Compound & Symmetry & System & Functional & Calculated gap at face [eV] \\
\hline
triclinic Te3SeO8 & P-1, No. 2 & (100) surface, terminated by O over O, a half-occupied layer of Te and SeO & r2SCAN+rVV10 & 2.95 \\
monoclinic SrFeP2O7 & P21/c, No. 14 & (100) surface, terminated by SrO over PO & r2SCAN+U & 3.26 \\
cubic HfP2O7 & Pa-3, No. 205 & (100) surface, terminated by O over P & r2SCAN meta-GGA & 4.53 \\
rhombohedral Rb5InPb8 & R-3m, No. 166 & (10-11) surface, terminated by a half-occupied layer of Rb over Rb and Pb & r2SCAN meta-GGA & 0.30 \\
BaZr2F10 & C2/c & (11-2) surface, ending in F (out of 3 F) over 2 F, 2 F (out of 3 F) and F & r2SCAN meta-GGA & 6.12 \\